DFT results

[r²SCAN] tetragonal MoCrB₂ (I4̄m2, No. 119): E_hull = 16 meV per atom, energy of cohesion = 5.83 eV atom⁻¹, density of states at the Fermi level = 0.30 per eV per atom, band-structure Sommerfeld coefficient γ_band = 2.84 mJ/(mol K²), mass per unit volume = 7.45 g/cm^3
[r²SCAN] monoclinic Nb₃InSn (P2₁/m, No. 11): E_hull = 70 meV per atom, energy of cohesion = 5.12 eV atom⁻¹, density of states at the Fermi level = 0.48 per eV per atom, band-structure Sommerfeld coefficient γ_band = 5.65 mJ/(mol K²), mass per unit volume = 8.79 g/cm^3, energy of formation including the spin-orbit interaction = -0.129 eV atom⁻¹
[r²SCAN] PuBe13 (Fm-3c): E_hull = 0.0 meV per atom, energy of cohesion = 3.90 eV atom⁻¹, density of states at the Fermi level = 0.22 per eV per atom, band-structure Sommerfeld coefficient γ_band = 7.3 mJ/(mol K²), mass per unit volume = 4.48 g/cm^3, energy of formation including the spin-orbit interaction = -0.146 eV atom⁻¹; vs expt.: Sommerfeld coefficient 330 mJ/(mol K²) (approximate C/T limit as T approaches 0 K, enhanced, specific heat), density 4.35 g/cm³ (NaZn13 type, X-ray), formation enthalpy -36 kcal/mol (298 K)
[r²SCAN] tetragonal Sc₂₀O₁₉ (I4/m, No. 87): E_hull = 86 meV per atom, energy of cohesion = 6.50 eV atom⁻¹, density of states at the Fermi level = 0.41 per eV per atom, band-structure Sommerfeld coefficient γ_band = 37.8 mJ/(mol K²), mass per unit volume = 4.53 g/cm^3